Calculations on AlAsSe3 (Cmc2_1) with rev-vdW-DF2 yield a unit cell volume of 455.4 Å³ and a number of formula units Z of 4.
Calculations on delafossite AgAlO2 (R-3m) with r2SCAN+D4 yield a volume of the unit cell (hexagonal axes, Z = 3) of 130.7 Å³ and a volume per atom of 10.89 Å³.
Calculations on Y4SiGeS2 (I-4m2) with LDA yield a unit cell volume of 349.0 Å³ and a number of atoms in the cell of 16.
Calculations on Ac3Cu2RhO9 (C2/m) with r2SCAN yield a unit cell volume of 374.7 Å³ and a number of atoms in the cell of 30.
With r2SCAN, we obtain for Ho2Ti3Si4 (P4_12_12) a unit cell volume of 636.5 Å³ and a number of formula units Z of 4.
With r2SCAN+rVV10, we obtain for HfZrTa2N4 (Pmm2) a cell volume of 88.66 Å³ and a number of formula units Z of 1.
With PBE, we obtain for TiAl3N4 (Pm) a cell volume of 89.16 Å³ and a number of atoms in the cell of 8.
Calculations on NaAu2N (P4/mmm) with RPBE yield a unit-cell volume (4 atoms) of 91.76 Å³ and a volume per atom of 22.94 Å³.
Calculations on HfNbAlC (P3m1) with PBEsol yield a volume of the unit cell of 243.3 Å³, a number of formula units Z of 4 and a volume per atom of 15.20 Å³.
With HSE06, we obtain for K2CaPbBr6 (Fm-3m) a cell volume (Z = 4) of 1580 Å³.
With r2SCAN+U, we obtain for SrCoTaO5 (C2/c) a cell volume of 435.2 Å³ and a number of atoms in the cell of 32.
Calculations on Al2GaSb2As (P3m1) with PBEsol yield a unit cell volume of 161.9 Å³ and a number of atoms in the cell of 6.
With r2SCAN+U+rVV10, we obtain for NiMnCl6 (R-3) a unit cell volume (hexagonal axes) of 482.9 Å³, a number of atoms in the cell of 24 and a volume per atom of 20.12 Å³.
With PBEsol, we obtain for HfTa3C4 (Pm-3m) a volume of the unit cell of 89.73 Å³ and a number of atoms in the cell of 8.
With PBEsol, we obtain for TiPt2Al5 (I4/mmm) a unit cell volume of 240.3 Å³ and a number of formula units Z of 2.
With EAM (force field), we obtain for Co10Ni5Pt (Immm) a unit cell volume (Z = 2) of 358.3 Å³ and a volume per atom of 11.20 Å³.